Computed values

[r²SCAN+rVV10] GdNi2Ga [Pmma, orthorhombic]: cell volume (8 atoms) = 128.2 Å³
[PBEsol] SnSi3 [C2/m]: cell volume = 369.0 Å³, number of formula units Z = 4, volume per atom = 23.06 Å³